compound & space group & method & remark & result \\
\hline
NbMo2Al & P4122 & r2SCAN & - & unit cell volume (16 atoms) 253.6 Å³ \\
rhombohedral Ba2IP & R-3m, rhombohedral & HSEsol & - & unit cell volume (hexagonal axes, 12 atoms) 469.9 Å³ \\
Ta2Ni3CuAl2 & Pn-3m & r2SCAN & - & unit cell volume 212.0 Å³; number of atoms in the cell 16; volume per atom 13.25 Å³ \\
monoclinic vanadium oxide (V2O3) & C2/c, monoclinic & HSE06 & - & unit cell volume (Z = 4) 201.0 Å³ \\
CaNb2Ir2 & I4/mmm & r2SCAN & - & unit cell volume (Z = 2) 205.9 Å³; volume per atom 20.59 Å³ \\
monoclinic Cu2GeHgS2SeTe & Cm, monoclinic & HSE06 & - & unit cell volume (16 atoms) 369.1 Å³ \\
trigonal yttrium hafnium carbide (YHf2C3) & P-3m1, trigonal & PBEsol & - & unit cell volume 79.52 Å³; number of formula units Z 1 \\
orthorhombic rubidium silver vanadium selenide (Rb2AgVSe4) & Fddd, orthorhombic & PBE & - & unit cell volume 2097 Å³; number of formula units Z 8; volume per atom 32.77 Å³ \\
tetragonal radium manganese nitride (RaMn2N2) & I4/mmm, tetragonal & r2SCAN & - & unit cell volume (10 atoms) 152.7 Å³ \\
rhombohedral Cu5S2SeTe2 & R3m, rhombohedral & HSE06 & - & unit cell volume (hexagonal axes) 619.8 Å³; number of formula units Z 3; volume per atom 20.66 Å³ \\
tetragonal Cu8Al intermetallic & I4/mmm, tetragonal & PET-OMat-S (machine-learned potential) & - & unit cell volume (18 atoms) 217.0 Å³ \\
monoclinic Ca3Pd7Ga4 intermetallic & C2/m, monoclinic & r2SCAN & - & unit cell volume (Z = 2) 501.5 Å³ \\
trigonal manganese niobium oxide (Mn4Nb2O9) & P-3c1, trigonal & HSE06+D3 & D3 may have made this false & unit cell volume 341.4 Å³; number of atoms in the cell 30 \\
Sc2S2Se & P-3m1 & PET-OMat-S+D3(BJ) (machine-learned potential) & - & unit cell volume 134.4 Å³; number of formula units Z 1 \\
rhombohedral yttrium ruthenium oxide (Y6RuO12) & R-3, rhombohedral & r2SCAN & - & unit cell volume (hexagonal axes) 765.5 Å³; number of atoms in the cell 57 \\
Mn2Fe5Co & P3m1 & r2SCAN & doubtful: a missing or small moment may come from starting with too little spin, or none & unit cell volume 80.00 Å³; number of atoms in the cell 8; volume per atom 10.00 Å³ \\
hexagonal BSiSnZr6 & P-6, hexagonal & PET-OMat-S (machine-learned potential) & - & unit cell volume 178.1 Å³; number of formula units Z 1 \\
tetragonal ordered Rb0.5Na0.5MgP & P4mm, tetragonal & PBEsol & - & unit cell volume (6 atoms) 146.8 Å³ \\
trigonal strontium silicide (SrSi2) & P-3m1, trigonal & RPBE & - & unit cell volume (3 atoms) 73.45 Å³ \\
tetragonal IrAgNiAl9 intermetallic & P4mm, tetragonal & MACE-MPA-0 (machine-learned potential) & - & unit cell volume 178.1 Å³; number of formula units Z 1; volume per atom 14.84 Å³ \\
orthorhombic CuHgSbSe2Te & Cmc21, orthorhombic & r2SCAN+rVV10 & - & unit cell volume 646.3 Å³; number of atoms in the cell 24 \\
cubic Cs2I6Po & Fm-3m, cubic & r2SCAN+D3(BJ)-ATM & - & unit cell volume (Z = 4) 1673 Å³; volume per atom 46.48 Å³ \\
monoclinic Ca4Ir2PdPtZn2 & Cm, monoclinic & HSE06 & - & unit cell volume (20 atoms) 416.4 Å³ \\
rhombohedral magnesium cadmium zinc selenide (MgCdZn3Se5) & R3m, rhombohedral & PET-OMat-S+D3(BJ) (machine-learned potential) & - & unit cell volume (hexagonal axes) 732.9 Å³; number of formula units Z 3; volume per atom 24.43 Å³ \\